Compound  Space group  System  Functional  Remark  Result
interface between Ta0.9B0.1O2.4 and Si  -  -  r2SCAN  a learned potential made the glass; this method failed its lab check  insulator mass density ρ 6.469 g/cm^3; ε_∞ of the gate dielectric 3.810
Cs2LaCeS4  P-3m1, no. 164  -  r2SCAN+rVV10 shifted to the HSE06 gap  -  ordinary index n_o at 589 nm (E ⊥ c) 2.08; real part of the refractive index for E ∥ c at 589 nm 2.00
BaAgZn  P63/mmc, no. 194  -  r2SCAN  -  σ_abs/V for a small spherical nanoparticle in water at λ = 400–700 nm 36 μm²/μm³; σ_abs/V for a small spherical nanoparticle in water at λ = 700–1350 nm 6.2 μm²/μm³
a-Ti–Si–O (27.7 at.% Ti, 5.7 at.% Si and 66.7 at.% O)  -  -  r2SCAN+rVV10  a learned potential made the glass  mass density (ρ) 3.569 g/cm^3; Young's modulus of elasticity 113.609 GPa; cation coordination number (mean) 5.282; mean nearest-neighbour bond distance 1.900 angstrom; ΔE_form -3.213 eV/atom
ScSe  P-6m2, no. 187  S_Se, sublattice concentration 1/18  r2SCAN  -  substitution energy -0.43 eV
Li2NpCl6  P42/mnm  -  r2SCAN  -  absolute value of the spin moment μ_S at the Np site (SOC included) 2.73 μB
GeSb2Te4  R3m  +2% biaxial strain in the (0001) plane  rev-vdW-DF2  -  volume per atom 32.4 Å³/atom
LiTlUS3  Cmcm, no. 63  -  r2SCAN  -  total magnetic moment per atom 0.33 μB per atom
Cd2Mg2S3Se  Pmm2  -  HISS+SOC  -  calculated E_gap 3.20 eV
RbEuPO4  Pnma, no. 62  -  r2SCAN  -  magnitude of C_Q(Eu) 262 MHz; highest zero-field quadrupole resonance frequency of the Eu nuclei 74.5 MHz; EFG tensor eigenvalue V_zz for P -0.46 ×10²¹ V/m²; (V_xx − V_yy)/V_zz at the P site 0.32
AlNi2Cu5  C2/m  at 5 GPa  r2SCAN  -  volume per atom 11.1 Å³/atom
K2HgSiTe4  I-42m, no. 121  -  r2SCAN  -  volume per atom 33.8 Å³/atom
Rb2AuI  R3m, no. 160  -  r2SCAN  -  softest optical mode frequency at q = 0 (negative if unstable) 41.15 cm-1
La5AgS8  F-43m, no. 216  -  PET-MAD-S 1.6 (machine-learned potential)  -  speed of sound (longitudinal, polycrystalline) 3.905 km/s; transverse acoustic velocity v_T in polycrystalline form 1.676 km/s; Debye temperature from elastic constants 181.2 K
orthorhombic CsPbCl3  Pnma  -  r2SCAN+rVV10  -  electron effective mass along c 0.38 m_0; electron effective mass along the a axis 0.42 m_0; effective electron mass in the b direction 0.67 m_0
NiRhGe  Pnma, no. 62  -  r2SCAN  -  real relative permittivity (n² − k²) at 633 nm 0.95; imaginary permittivity ε″ at 633 nm 20
Ca3Ag2F8  P2/m  (001) surface, 9.6 Å film  HSE06  -  CBM depth below vacuum 2.94 eV
Au2(SeO3)2(SeO4)  Cmc21  interstitial Cu  r2SCAN+rVV10 with HSE06 band edges  further charges may be stable  zero-phonon line (ZPL) for electron capture at q = +2 1.71 eV; Franck–Condon shift for electron capture at charge +2 0.38 eV; avg. phonon energy (e⁻ capture at q = +2) 47 meV; classical barrier for electron capture by multiphonon emission at a center of charge +2 1.14 eV; free-to-bound emission peak (radiative electron capture, initial q = +2) 1.33 eV; emission bandwidth at 300 K for electron capture by a center of charge +2 0.37 eV
BaSrPdSi3  Fmmm  -  r2SCAN  -  mean imaginary dielectric constant ε₂ due to interband transitions at wavelengths of 800 to 2500 nm 20
InSiS3  P-31m, no. 162  mobile holes (h⁺)  HSE06 + SOC  -  highest power factor normalised by the relaxation time at 300 K 15 ×10¹⁰ W/(m K² s); highest power factor normalised by the relaxation time at 600 K 31 ×10¹⁰ W/(m K² s); highest power factor normalised by the relaxation time at 900 K 42 ×10¹⁰ W/(m K² s)
BiNiNpO6  P-31c, no. 163  -  r2SCAN+U  -  splitting between the top valence band and the next same-spin band 0.17 eV
zinc-blende GaAs  F-43m, no. 216  O_As–Si_Ga  HSE06  O_As–Si_Ga(-2) has rearranged away from the named sites  (0/2-) charge transition level above the VBM 1.22 eV; (0/2-) charge transition level below the CBM 0.13 eV
LaPdGa3  Cmcm, no. 63  -  r2SCAN  -  bulk modulus B_0 94 GPa
Al2MoO6  P42/mnm, no. 136  Ni_Mo  r2SCAN with HSE06 band edges  further charges may be stable  (-/2-) charge transition level above the VBM 1.15 eV; (-/2-) charge transition level below the CBM 1.06 eV
EuH2  Pnma, no. 62  -  r2SCAN  -  first-neighbor distance r(Eu–H) 2.34 angstrom
KTlPu2Cl8  P2/m, no. 10  -  HSE06  -  calculated E_gap 3.00 eV
Li3Gd(BO3)2  P21/c, no. 14  -  r2SCAN  -  splitting between the top valence band and the next same-spin band 0.09 eV
Mg2Si2As3P  C2, no. 5  -  r2SCAN  signs depend on the cell's orientation  piezoelectric stress constant (e34) 0.12 C m⁻²; piezoelectric stress constant (e36) 0.03 C m⁻²
K3Pm2DyTe6  C2/m  -  r2SCAN+rVV10  4f levels left out  calculated E_gap 1.51 eV
wurtzite-stannite Cu2CdGeS4  Pmn21, no. 31  Ge 3d5/2 core electrons  HSE06  -  binding energy with respect to the top of the valence band 29.98 eV
FeCo5Al6  Cmmm, no. 65  -  r2SCAN  -  μ_Fe -0.09 μB
AgTeO3  P21/m, no. 11  Hg_Ag (6-fold site), sublattice concentration 1/8  SCAN+rVV10  doubtful: it includes the strain energy of another functional's geometry  substitution energy 0.94 eV